TiSiC2 [P3m1, No. 156] by PET-OMat-S (machine-learned potential) => cell volume V 142.4 Å³, number of atoms in the cell 12, volume per atom 11.86 Å³
Pt3Cd3Ga2 [Pmm2, No. 25] by DFT-PBEsol => unit cell volume 133.7 Å³, number of atoms in the cell 8